Task: estimate the r2SCAN meta-GGA result for Au4Co3 in No. 139 (remark: doubtful: it relaxed to a cell whose proportions differ from the given one's by over 8%; another spin order may be lower).
Answer: net moment m per formula unit 5.93 μB

Q: What does DFT (PBEsol) give for MnTlSn in No. 107 (remark: another spin order may be lower)?
A: The total magnetic moment is 3.63 μB per formula unit.

Q: What does r²SCAN+U give for MnAlCrO4 spinel in No. 74 (remark: the magnetic order is undecided)?
A: The net moment per formula unit is 0.00 μB.

Q: What does r²SCAN+D3(BJ) give for V2Pt3S3Se7 in P3m1 (remark: another spin order may be lower)?
A: The net magnetic moment is 2.55 μB per formula unit.